First-principles data

Task: estimate the DFT (PBEsol) result for Ti5As3 (Pnma).
Answer: SC gap 0.49 meV, relative spread of the superconducting gap 28 %, London penetration depth λ_L 160 nm, superconducting coherence length 39 nm, electronic specific heat coefficient γ including electron-phonon enhancement 22 mJ/(K² mol of formula units) and total DOS at the Fermi level (both spins) 0.72 per eV per atom

Task: estimate the r²SCAN+SOC result for orthorhombic MgMn4Pd5 (Pmmm).
Answer: magnetocrystalline anisotropy energy 0.044 meV per magnetic atom

Q: What does r²SCAN+D3(BJ) give for monoclinic Y2RhSi2 (C2/m)?
A: The DOS within ~0.2 eV of E_F is 0.599 states/eV per atom.

Task: estimate the DFT (r2SCAN) result for the Hf2Pd/c-BN(001) interface.
Answer: interface energy per unit area 2.33 J m-2

Q: What does DFT (r2SCAN) give for CuTa2Te4 (Pm)?
A: The reflectivity for light of wavelength 450 nm is 37 %, the reflectivity for light of wavelength 550 nm is 35 %, the reflectivity for light of wavelength 633 nm is 32 % and the reflectivity for light of wavelength 650 nm is 31 %.

Task: estimate the hybrid DFT (HSE06) result for rhombohedral Cs3K2AgSb2 (R-3m) (under biaxial strain of -3% in the (0001) plane).
Answer: lowest zone-centre optic mode frequency (negative when imaginary) 39.03 1/cm

Task: estimate the hybrid DFT (HSE06) result for a neutral C self-interstitial in rhombohedral V5Al2C3 (R-3m) (periodic cell with 40 atoms).
Answer: DOS within ~0.4 eV of E_F 0.377 states/eV per atom

Q: What does r²SCAN+SOC give for holes in half-Heusler ScNiBi (F-43m) (remark: The undoped crystal's own electrons and holes change the coefficient by 10 μV/K or more up to 10¹⁸ per cm³ at 300 K, up to 10²⁰ at 600 K and up to 10²⁰ at 900 K, and the second set's often at heavier doping and lower temperature too. Those values, of which some even have their sign reversed, hang on the gap, and on giving electrons and holes the same relaxation time. HSE06 gives these bands a gap of 0.18 eV)?
A: The max. power factor/τ (T = 300 K) is 7.5 ×10¹⁰ W/(m K² s), the max. power factor/τ (T = 600 K) is 21 ×10¹⁰ W/(m K² s) and the max. power factor/τ (T = 900 K) is 36 ×10¹⁰ W/(m K² s).

Task: estimate the DFT (r2SCAN) result for YCu3O2(SeO3)2Cl (Pmmn).
Answer: band-gap shift per unit pressure -7.3 meV/GPa, theoretical volume deformation potential of the band gap a_V 0.68 eV, theoretical change in the smallest direct energy gap per unit volumetric strain -1.31 eV, logarithmic volume derivative of the magnetic moment 0.07 and bulk modulus (K) 93.9 GPa

Task: estimate the r²SCAN+rVV10 result for Cmcm Fe3Al2Si4(001) on I41/amd LuVO4(100).
Answer: shortest distance across the interface 1.77 Å and interfacial dipole energy -0.79 eV

Task: estimate the DFT (r2SCAN) result for monoclinic Ta4W5Mo4 (C2/m).
Answer: density of states at the Fermi energy 0.42 per eV per atom

Task: estimate the PET-OMat-S (machine-learned potential) result for hexagonal BaZnGa (P63/mmc).
Answer: G_Hill 12.06 GPa, modulus of elasticity (Hill average) 32.10 GPa, elastic constant C11 53.18 GPa, elastic constant C12 30.75 GPa, elastic constant C13 22.21 GPa and elastic constant C33 37.46 GPa

Q: What does DFT (r2SCAN) give for orthorhombic Mn2GeSe4 (Pnma) (for T = 600 K)?
A: The intragrain lattice thermal conductivity along a for a grain size of 100 nm is 0.64 W m-1 K-1, the lattice thermal conductivity κ_L of an individual 100 nm crystallite along the b axis is 0.81 W m-1 K-1 and the lattice thermal conductivity along the c axis within a single 100 nm grain is 1.0 W m-1 K-1.

Q: What does DFT (r2SCAN) give for hexagonal PbTe (P63/mmc) (under biaxial strain of +2.4% in the (11-20) plane)?
A: The lowest zone-centre optic mode frequency (negative when imaginary) is -50.38 1/cm.

Q: What does sX-LDA give for tetragonal Mg2CdZnO4 (P-4m2) (under biaxial strain of +3% in the (001) plane)?
A: The theoretical electronic band gap is 2.8 eV.

Task: estimate the DFT (r2SCAN) result for orthorhombic La2Zn5Si (Cmcm).
Answer: formation energy from the elements -0.5 eV atom⁻¹

Q: What does Boltzmann equation in the hybrid HSE06+D3 give for trigonal Mg2Al2S5 (P-3m1) (temperature: 300)?
A: The average κ_L at 300 K (HSE06, BTE) is 11.88 W m-1 K-1, the lattice thermal conductivity along the least conductive direction at 300 K (BTE, HSE06) is 2.18 W m-1 K-1, the ratio of κ_L along the most conductive direction to that along the least conductive at 300 K (Boltzmann transport, HSE06) is 7.68, the average phonon broadening relative to mode frequency at 300 K from the BTE with the HSE06 hybrid functional is 1.20 % and the κ_C/(κ_P + κ_C) at 300 K (phonon BTE, HSE06) is 2.00 %.

Task: estimate the r²SCAN+rVV10 result for orthorhombic KCaBr3 (Pnma).
Answer: bulk modulus 22 GPa

Q: What does r²SCAN+SOC give for monoclinic TlMnVCl6 (C2)?
A: The anisotropy constant K is 0.016 MJ/m³, the magnetocrystalline anisotropy energy is 0.012 meV per magnetic atom and the spin magnetization is 0.33 T.

Q: What does r²SCAN shifted to the HSE06 gap give for orthorhombic RbPuSbO6 (Imma)?
A: The theoretical absorption threshold measured from the band-gap energy is 0.36 eV, the energy at which direct absorption first reaches 10 per micrometre is 3.32 eV, the direct contribution to the absorption coefficient at 589 nm is 0.00 per μm and the photovoltaic efficiency limit of a 0.5 μm film from direct optical transitions is 4.9 %.

Task: estimate the DFT (r2SCAN) result for orthorhombic Ni2GeSe4 (Pnma).
Answer: electron m* (∥ b) 1.4 m₀, electron m* (∥ c) 2.9 m₀ and m_e* along a 7.7 m₀

Q: What does DFT (r2SCAN) give for rhombohedral MgIn4SnS8 (R3m)?
A: The DOS at the Fermi level (SOC included) is 0.20 per eV per atom.

Task: estimate the hybrid DFT (HSE06) result for trigonal AlB2N3 (P3m1) (under 4.5 GPa pressure).
Answer: theoretical electronic band gap 4.5 eV

Task: estimate the r²SCAN with HSE06 band edges result for an interstitial H atom in rhombohedral Ba3Sc4O9 (R-3m) (defect formation energy minimized over growth conditions).
Answer: defect formation energy at the valence band maximum (q = +1) -1.35 eV and defect formation energy at the valence band maximum (q = -1) 4.66 eV